{"compound": "ZnHgSSe", "space_group": "P3m1", "system": "-4.5% biaxial strain in (10-10), no Poisson relaxation", "method": "TASK", "computed bandgap [eV]": 1.52}
{"compound": "CdSnSCl2", "space_group": "Cmcm", "system": "free-standing 2D crystal, thickness of 2 layers", "method": "HSE06", "computed bandgap [eV]": 3.51, "experiment": "bulk CdSnSCl2 (orthorhombic): band gap = 2.87 eV"}
{"compound": "CoC4N2H4Br2", "space_group": "Cmmm", "method": "LDA", "computed bandgap [eV]": 0.00}
{"compound": "NbNF2", "space_group": "I4cm", "method": "HSE06", "computed bandgap [eV]": 2.23}
{"compound": "C10H10Cl2N2Si", "space_group": "P-1", "method": "r2SCAN+rVV10", "computed bandgap [eV]": 2.69}
{"compound": "WC-type molybdenum monocarbide", "system": "(0001) biaxial strain, ε = -1%", "method": "HSE06", "computed bandgap [eV]": 0.00, "experiment": "unstrained MoC (NaCl type, Fm-3m): band gap = 0 eV (a metal, no gap)"}
{"compound": "Ag2SbAsO6", "space_group": "Imma", "method": "HSE06", "computed bandgap [eV]": 1.48}
{"compound": "La2AlTe", "space_group": "P4/mmm", "method": "HSE06", "computed bandgap [eV]": 0.00}
{"compound": "Zn2In2N3", "space_group": "P-3m1", "method": "HSE06", "computed bandgap [eV]": 0.00}
{"compound": "Zr6ON", "space_group": "P312", "method": "LDA", "computed bandgap [eV]": 0.00}
{"compound": "Te2SbAsCl2", "space_group": "Cm", "system": "on the lattice of Te2BiAsCl2", "method": "DD-PBE0+SOC", "remark": "doubtful: the k-points may have missed a band edge, or a crossing of bands", "computed bandgap [eV]": 0.92}
{"compound": "MgMnV4O12", "space_group": "P1", "method": "HSE06", "computed bandgap [eV]": 2.31}